- Sc6FeCu5 in Immm: r2SCAN formation enthalpy -0.20 eV/atom
- Ag3NbSe2S2 in Cmm2: r²SCAN+rVV10 shifted to the HSE06 gap refractive index n along [100] at λ = 589 nm 2.68, refractive index nb at 589 nm 2.64, RI at 589 nm (along c) 2.65
- SrCa6La in C2/m: r2SCAN total magnetic moment per atom 0.00 μB/atom
- MgVCl6 in R-3, lattice fixed to that of MgCrCl6: PBEsol+U computed energy band gap 0.00 eV
- Ca6Pd5Pt in Cmmm: r2SCAN interband contribution to ε2 at 3 eV 5.4, interband contribution to ε2 at 5 eV 3.4
- TiPd2 in I4/mmm: WC computed energy band gap 0.00 eV
- film of orthorhombic barium titanate (100) on cubic zinc gallate (100): r²SCAN+rVV10 shortest film–substrate distance 1.82 Å, interfacial dipole energy 0.12 eV
- AgCdAlTe3 in Cm, In atom occupying a Cd lattice site (In_Cd): HSE06 (remark: further charges may be stable) (+1/-1) CTL above the VBM 1.28 eV, (+1/-1) CTL below the CBM 0.05 eV
- BaCa3Si10O6N12 in P1: r2SCAN clamped-ion dielectric permittivity ε(∞) 3.66, lattice contribution to the permittivity ε_latt 7.31, index of refraction (n) 1.91, double refraction 0.046, below-gap reflectance 0.098, clamped-ion polarisability 43.4 Å³ per formula unit
- (101)-oriented Ba4BiSbO surface in I4mm: r²SCAN+rVV10 γ_surf 0.63 J m-2
- LaZnAl in Ima2: r2SCAN reflectance at 450 nm 62 %, reflectance at 550 nm 58 %, reflectance at 633 nm 57 %, reflectance at 650 nm 57 %
- Ti2Se3Te in P-6m2: r²SCAN+D3(BJ) V/N 23.2 Å³/atom
- BaCo4Sb2O12 in I4/m, at 600 K: r²SCAN+U median mean free path (MFP) of heat-conducting phonons 22 nm, median velocity of the phonons responsible for heat conduction 3.2 km/s, median lifetime of heat-carrying phonons 6.3 ps
- RbSrMgBr5 in C2/c: r²SCAN+rVV10 average net Bader charge per Rb atom 0.87 e, average net Bader charge per Sr atom 1.60 e, average net Bader charge per Mg atom 1.70 e, average net Bader charge per Br atom -0.83 e
- Ca2RuInN in P4/mmm: r2SCAN elastic stiffness constant C11 141 GPa, elastic stiffness constant C12 7.6 GPa, elastic stiffness constant C13 53.0 GPa, elastic stiffness constant C33 342 GPa, elastic stiffness constant C44 58.2 GPa, elastic stiffness constant C66 14.1 GPa
- GdKSe2 in R-3m, lattice fixed to that of GdTlSe2: PBEsol bulk modulus K 41 GPa
- CoAuCu3In in P3m1: PBEsol+DMFT largest screened d-shell local moment in the paramagnetic phase 1.647 μ_B, instantaneous d-shell moment (maximum over sites) 1.852 μ_B, mass enhancement factor 7.216
- TiSiSb in P4/nmm: r2SCAN V/N 17.9 Å³/atom
- KRhTe2 in P-3m1: r2SCAN r2SCAN band gap without spin-orbit coupling 0.70 eV
- C8H2Cu2N12O in C2/c: r²SCAN+rVV10 elastic stiffness constant C46 5.9 GPa
- LiSr2CuAs2 in P-6m2: r2SCAN energy separation ΔE to the next valence band 0.00 eV
- melt-quenched amorphous 66.7SiO2-13B2O3-20.3TiO2 (mol%): r²SCAN+rVV10 (remark: a learned potential made the glass) mean Born charge of B 2.31 e, mean Born charge of O -1.71 e, mean Born charge of Si 3.44 e, mean Born charge of Ti 3.67 e
- CsRb2YCl6 in P21/c: HSE06 computed minimum direct energy gap 6.72 eV, computed band gap with SOC 6.58 eV
- CaNiIn5 in P4/mmm: r2SCAN L* value 87, CIE 1976 a* coordinate 0.00, yellowness (b*) -1, C* 1